First-principles data

C13H9ClN2O4 [P-1]; r2SCAN+rVV10; distance to the convex hull: 249 meV/atom; cohesion energy: 5.25 eV atom⁻¹; calculated density: 1.71 g/cm³
rhombohedral RbYbO$_{2}$ [#166]; r2SCAN; computed band-gap energy: 0.62 eV
monoclinic indium gallium zinc oxide [#10], nitrogen–vacancy defect pair (NO–VIn), ordered alloy structure; HSE06; (0/+) donor level above the valence band: 2.30 eV; (0/+) donor level below the conduction band: 0.68 eV; (3-/0) transition level above the valence band: 2.53 eV; (3-/0) transition level below the conduction band: 0.46 eV
monoclinic AgCu(SO$_{4}$)$_{2}$ [#12]; r2SCAN; net magnetic moment μ: 0.00 μB/atom
orthorhombic SbO(AsO$_{4}$) [#19]; r2SCAN; average on-site force constant of Sb: 604 N/m; average on-site force constant of As: 767 N/m; average on-site force constant of O: 287 N/m
Cu7Si [Fm-3m]; r2SCAN; temperature coefficient of resistance (TCR) at 300 K: 0.38 % per K; volume resistivity at 77 K: 0.82 μΩ·cm; electrical resistivity ρ at 300 K of a 8 nm wire oriented along the most favourable of the three axes: 22 μΩ·cm; electronic mean free path λ at T = 300 K weighted by contribution to the current: 20 nm; transport relaxation time τ$_{tr}$ (Drude model, 300 K): 20 fs; Wiedemann–Franz electronic thermal conductivity at 300 K: 120 W/(m K)
orthorhombic Ba$_{3}$Au$_{4}$Bi$_{4}$ [#71]; r2SCAN+rVV10; resistivity–mean free path product along the worst axis: 143 ×10⁻¹⁶ Ω m²
amorphous Hf47La32Zr21 oxide; r2SCAN (remark: a learned potential made the glass); static dielectric constant: 21.577
cubic TiMn$_{4}$Sn [#216], neutral titanium monovacancy (VTi), periodic cell with 24 atoms; v2-sregTM; electronic density of states near the Fermi level (within about 0.4 eV): 1.172 states/eV per atom; spin polarisation of the electronic states near the Fermi level: 33.40 %; M$_{tot}$ per cell: 14.44 Bohr magnetons; maximum site-projected spin moment: 1.023 Bohr magnetons
orthorhombic Ru$_{2}$PtGa$_{4}$ [#38]; r2SCAN; E$_{form}$: -0.40 eV atom⁻¹
FeNi2RhN [P4/mmm]; r2SCAN with spin–orbit coupling; spin contribution to the magnetization: 1.10 T
orthorhombic CdScInO$_{4}$ [#74]; PBEsol; static dielectric constant ε$_{0}$: 13.8